With HSE06, we obtain for Zr$_{3}$O$_{3}$N$_{2}$ (Cmcm, orthorhombic) a theoretical direct band gap of 4.21 eV. With SevenNet-l3i5 (machine-learned potential), we obtain for Ti$_{2}$FeAuCo$_{2}$Al$_{2}$ (P$\bar{4}$m2, tetragonal) (remark: not the ground state; doubtful: it relaxed to a cell whose proportions differ from the given one's by over 8%) a bulk elastic modulus of 146 GPa. Calculations on BaPb$_{2}$CdBr$_{8}$ (P2/m, monoclinic) with r2SCAN+rVV10 yield a ΔH$_{f}$ of -1.35 eV atom⁻¹. Calculations on CuHg2GaS4 (I-42m) (temperature: 300) with r2SCAN yield a r2SCAN-BTE phonon thermal conductivity at 300 K, maximised over all directions of 1.30 W/m-K, a direction-averaged phonon thermal conductivity of the isotopically pure crystal at 300 K from the Boltzmann transport equation with r2SCAN of 1.09 W/m-K, a four-phonon contribution to the total scattering rate of heat-carrying phonons at 300 K (BTE, r2SCAN) of 36.0 %, a r2SCAN BTE mean free path Λ$_{50}$ at 50% thermal conductivity accumulation at 300 K of 5.9 nm, a r2SCAN phonon thermal conductivity in the a direction at 300 K from Boltzmann transport theory of 1.30 W/m-K and a b-axis lattice thermal conductivity at 300 K from the Boltzmann transport equation with r2SCAN of 1.30 W/m-K. Calculations on HfZrBiSb (P$\bar{6}$m2, hexagonal) with r2SCAN+rVV10 yield a n(Bi 6p) per atom summed over filled states of 3.6, a band center ε_6p − E$_{F}$ of occupied Bi states of -3.14 eV, a n(Sb 5s) per atom summed over filled states of 1.5, a band center ε_5s − E$_{F}$ of occupied Sb states of -10.54 eV, a n(Sb 5p) per atom summed over filled states of 3.7 and a band center ε_5p − E$_{F}$ of occupied Sb states of -3.87 eV. Calculations on Ca$_{2}$TaTe$_{4}$ (P2/m, monoclinic) with r2SCAN yield a V/N of 31.7 Å^3/atom. Calculations on Ag$_{2}$HgO$_{2}$ (P4$_{3}$2$_{1}$2, tetragonal) with r2SCAN yield an energy above the hull (EAH) of 0.0 meV/atom, an energy of cohesion of 2.65 eV atom⁻¹, a theoretical density of 9.19 g/cc and a spin-orbit-corrected formation energy per atom of -0.272 eV atom⁻¹. With PBEsol, we obtain for Ru2Rh (R32) an average DOS within approximately ±0.2 eV of the Fermi level of 0.844 states/eV per atom, a free-carrier plasma energy averaged over all directions of 6.391 eV, an ab-plane unscreened plasma frequency of 6.221 eV, a bare c-axis plasma frequency ω$_{p}$,c of 6.719 eV, a mean ρ$_{0}$ × λ over crystal directions of 6.705 10⁻¹⁶ Ω m² and a basal-plane ρλ of 7.261 10⁻¹⁶ Ω m².